Computed values

formula	symmetry	functional	result
tetragonal Ti5InAl4	P4/mmm	r2SCAN	field gradient Vzz (In) -11.9 ×10²¹ V/m²; field gradient's asymmetry (In) 0.00; quadrupole coupling size (In) 222 MHz; highest NQR line (In) 37.0 MHz
Rh2Zn2B	P4/mbm	r2SCAN	field gradient Vzz (B) 2.55 ×10²¹ V/m²; field gradient's asymmetry (B) 0.00; quadrupole coupling size (B) 2.50 MHz; highest NQR line (B) 1.25 MHz
monoclinic Au2HfBr6	C2/c	r2SCAN+rVV10	field gradient Vzz (Hf) -6.89 ×10²¹ V/m²; quadrupole coupling size (Hf) 561 MHz; highest NQR line (Hf) 120 MHz
orthorhombic PdSbO4	Cmmm	r2SCAN	field gradient Vzz (Sb) 12.8 ×10²¹ V/m²; field gradient's asymmetry (Sb) 0.85; quadrupole coupling size (Sb) 168 MHz; highest NQR line (Sb) 45.7 MHz